Computed values

cubic Rb2NaFeBr6 (Fm-3m) (on the lattice of Cs2NaFeBr6) was studied in mBEEF (remark: doubtful), where its electron effective mass m* equals 4.31 m_0.

YScBi2O8 (P2) was studied in r²SCAN, where its electron effective mass m* equals 0.41 m_0.

Within v2-sregTM, rhombohedral ordered Sr0.5Ca0.5Se0.5Te0.5 (R3m) is found to have an electron effective mass m* of 0.39 m_0.

LuScN2 (R-3m) was studied in r²SCAN, where its electron effective mass m* equals 0.21 m_0.

Within r²SCAN-L, cubic Na3BiS4 (I-43m) is found to have an electron effective mass m* of 0.67 m_0.

orthorhombic BeZnS2 (Pmc21) was studied in GGA-PBEsol (remark: doubtful), where its electron effective mass m* equals 0.40 m_0.

monoclinic SnPbInI7 (Cm) was studied in rev-vdW-DF2 (remark: doubtful), where its electron effective mass m* equals 0.85 m_0.

tetragonal SrHN (I4mm) was studied in GGA-PBEsol, where its electron effective mass m* equals 0.29 m_0.

Within r²SCAN, monoclinic Ba2LaRuO6 (C2/m) is found to have an electron effective mass m* of 1.10 m_0.

monoclinic C11H11N3O6S (Cc) was studied in r²SCAN+rVV10, where its electron effective mass m* equals 15.00 m_0.

Within r²SCAN, orthorhombic Li3CuO2F2 (Cmmm) is found to have an electron effective mass m* of 2.90 m_0.

orthorhombic La3ScSe6 (Cmc21) was studied in r²SCAN+rVV10, where its electron effective mass m* equals 2.10 m_0.

Within GGA-PBEsol, CaPdO3 (P63mc) (remark: doubtful) is found to have an electron effective mass m* of 3.23 m_0.

Within r²SCAN, CaMg5P4 (P-3m1) is found to have an electron effective mass m* of 0.49 m_0.

rhombohedral CdBe3Se2Te2 (R3m) was studied in r²SCAN, where its electron effective mass m* equals 0.21 m_0.

rutile zinc difluoride was studied in r²SCAN, where its electron effective mass m* equals 0.46 m_0.

Within non-SCC DFTB+LJ (tight binding), r-boron nitride is found to have an electron effective mass m* of 0.79 m_0.

Within r²SCAN, rhombohedral BaBi2HfO6 (R3) (+2.25% shear strain between [0001] and [1-100]) (remark: doubtful) is found to have an electron effective mass m* of 0.85 m_0.

Within r²SCAN, trigonal AlPaVO6 (P312) is found to have an electron effective mass m* of 12.00 m_0.

Within GGA-PBEsol, rhombohedral Ba3In4O9 (R32) is found to have an electron effective mass m* of 0.27 m_0.

ZrPdSn (F-43m) was studied in r²SCAN, where its electron effective mass m* equals 0.58 m_0.

Within r²SCAN+U, Tb3Fe5O12 garnet is found to have an electron effective mass m* of 1.10 m_0.

In2SeS (P2/m) was studied in HSE (remark: doubtful), where its electron effective mass m* equals 0.31 m_0.

monoclinic Na2MnTi2Se6 (C2/m) was studied in r²SCAN, where its electron effective mass m* equals 1.50 m_0.